V₂IrB₂ (#58), dilute nitrogen substitutional on boron | r²SCAN (remark: with a chemical potential of -0.67 eV for the replaced atom) | heat of solution ΔH_sol from the pure element: 1.16 eV
Cu₃Ga₇ (#229) | r²SCAN | elastic stiffness constant C11: 119 GPa | elastic stiffness constant C12: 70.2 GPa | elastic stiffness constant C44: 28.4 GPa
HfTiCuAu (#99) | r²SCAN | unscreened Drude plasma frequency ħω_p: 4.25 eV | minimum Drude plasma frequency over polarization directions: 3.49 eV | lowest volume plasmon energy Ep: 12.43 eV | solar absorptance at zero transmittance: 45 % | luminous transmittance of a 10 nm thick film: 15 % | energy width ΔE of the hyperbolic window: 0.00 eV
Y₂Mg₂Ge₃ (#12) | r²SCAN | average interband ε₂ between 800 and 2500 nm: 18
Cd₅Be₃S₇Te (#8), uniaxial strain ∥ [010]: -1% | HSE | computed direct band gap: 2.302 eV | strain energy per atom: 0.559 meV/atom | tension-positive uniaxial stress: -0.728 GPa
Cu₂Mn₃Te₄ (#60) | r²SCAN | maximum on-site magnetic moment: 4.43 μB | saturation magnetization: 0.00 T | min(E_non-FM) − EFM: -121.2 meV per magnetic atom
AgIn12Sn6 (R-3) | r²SCAN | worst-axis resistivity scaling figure of merit ρ0 × λ: 15.6 ×10⁻¹⁶ Ω m²
BaSbO₂Cl (#63), oxygen-on-chlorine antisite defect, in the growth regime where the defect forms most readily | r2SCAN with HSE06 band edges (remark: further charges may be stable) | energy of formation for net charge -1 with the electron chemical potential at the VBM: 3.07 eV
VCoB₃ (#63) | r²SCAN | K0: 307 GPa
ScInTe₃ (#12) | G0W0@r2SCAN (with r2SCAN's spin-orbit coupling added) | computed Eg^dir (G0W0+SOC): 0.95 eV | computed direct QP gap minus fundamental QP gap (G_0W_0, SOC included): 0.04 eV
Fm-3m Rh(111)/I4/mcm CsN₃(110) interface | r2SCAN+rVV10 | minimum interfacial distance: 3.51 angstrom | interfacial dipole shift: 1.76 eV
a-Ti-Zr-Ta-O (cation ratio Ti:Zr:Ta = 67:20:13) | r2SCAN+rVV10 (remark: a learned potential made the glass) | density (d): 4.939 g/cc | E: 123 GPa | mean coordination of the cations: 5.90 | average bond length d_avg: 1.995 angstrom | formation energy: -3.33 eV/atom
CrFeRh₆ (#123) | r²SCAN | absorptive part of the interband relative permittivity at 3 eV: 18 | absorptive part of the interband relative permittivity at 5 eV: 4.8
Cu₂GaAlO₄ (#44), lead substitutional on copper (site 2 of 3), 1 of 8 replaced | r²SCAN | substitution energy E_sub: 1.46 eV
Ti₂VO₄ (#43) | r2SCAN+U shifted to the HSE06 gap | n(0): 2.51 | high-frequency dielectric constant ε∞: 6.32 | refractive index at 589 nm: 2.85 | Δn(λ → ∞): 0.042 | Δn at 589 nm: 0.217 | direct absorption edge (α = 1 μm⁻¹): 1.59 eV
Sc₂AgGa (#123) | SOGGA (remark: doubtful: it includes the strain energy of another functional's geometry) | ΔHf: -0.48 eV/atom
PuSe2 (P4/nmm) | r²SCAN | Pu 6d projected DOS at the Fermi level (states/eV per Pu atom): 0.068 | Pu 5f projected DOS at the Fermi level (states/eV per Pu atom): 1.44 | Se 4p projected DOS at the Fermi level (states/eV per Se atom): 0.16
MoRu2Zn (P4/mmm) | r²SCAN | reflection dip wavelength λ_dip: 420 nm | reflectivity at the dip wavelength: 57 %
PbMg₂CdTeSSe₂ (#1) | r²SCAN | volume: 29.6 Å³ per atom
Ti2Fe2Rh2InAl (P-4m2) | r²SCAN | absorptive part of the interband relative permittivity at 0.5 eV: 51 | absorptive part of the interband relative permittivity at 0.75 eV: 42 | absorptive part of the interband relative permittivity at 1 eV: 34 | absorptive part of the interband relative permittivity at 1.25 eV: 30 | absorptive part of the interband relative permittivity at 1.5 eV: 22 | absorptive part of the interband relative permittivity at 2 eV: 18
ScSbTe (Pnma), (010) surface, 4.0 Å film | optPBE-vdW | E_vac − EF: 4.72 eV
NaDy(SO₄)₂·H₂O (#152) | r²SCAN | volume: 11.4 Å³ per atom
Cs₂TcICl₅ (#107) | r2SCAN+rVV10 shifted to the HSE06 gap | n(0): 1.97 | high-frequency dielectric constant ε∞: 3.88 | refractive index at 589 nm: 2.09 | Δn(λ → ∞): 0.108 | Δn at 589 nm: 0.178 | direct absorption edge (α = 1 μm⁻¹): 2.74 eV
R-3c Al2O3(01-12) on P3221 SiO2(10-11), fit 2 | r2SCAN+rVV10 with HSE06 band edges | VBO (film − the substrate): 0.903 eV | CBO (film − the substrate): 1.24 eV
MgIn₂Te₂Se₂ (#5), electrons | r2SCAN+SOC | thermoelectric power at 600 K and a carrier density of 1e+18 cm⁻³: -379 uV/K | thermoelectric power at 600 K and a carrier density of 1e+19 cm⁻³: -195 uV/K | thermoelectric power at 600 K and a carrier density of 1e+20 cm⁻³: -92 uV/K
Mg3In12Sn (P4/mmm) | r²SCAN | average Bader charge of Mg: 1.43 e | average Bader charge of In: -0.35 e | average Bader charge of Sn: -0.10 e
CuNi₃Se₈ (#12) | r²SCAN | energy width ΔE of the hyperbolic window: 0.00 eV | average interband ε₂ between 800 and 2500 nm: 40
HfPd₆Cu₂ (#12) | r²SCAN | electric field gradient (EFG) Vzz at hafnium nuclei: -8.06 ×10²¹ V/m² | η of the EFG at Hf: 0.18 | absolute value of the nuclear quadrupole coupling constant of hafnium: 657 MHz | max. NQR freq. (Hf): 140 MHz | electric field gradient (EFG) Vzz at copper nuclei: -2.24 ×10²¹ V/m² | η of the EFG at Cu: 0.48
Gd₆Ga₂CO (#225) | GGA-PBEsol | volume: 21.7 Å³ per atom
SnSi₇ (#156) | HSE (remark: doubtful) | computed band-gap energy: 0.27 eV
La₂Co₃CuAs₄ (#115) | r²SCAN | largest magnetic moment from the spin density integrated over an atomic sphere: 1.67 μB
La₃LuCu₂O₈ (#99) | r²SCAN | volume: 13.7 Å³ per atom